DFT results

## Sn3AgBa in I4mm
r2SCAN+rVV10 results
D_calc: 7.01 g/cm3
E_hull (compound itself excluded from the hull): -16 meV per atom
cohesive energy Ec: 3.63 eV/atom
electronic density of states at the Fermi level N(EF): 0.23 per eV per atom

## Ge3Si13 in P1
r²SCAN results
energy offset between the first and second valence bands: 0.00 eV

## Sc2SiGeSe6 in R3, -3% biaxial strain in the (0001) plane
HSE06+D3(BJ) results
remark: without LO-TO splitting
maximum zone-center phonon frequency (no LO-TO splitting): 485 cm^-1

## RuNb3B7 in Cmcm
r²SCAN results
formation energy from the elements: -0.6 eV/atom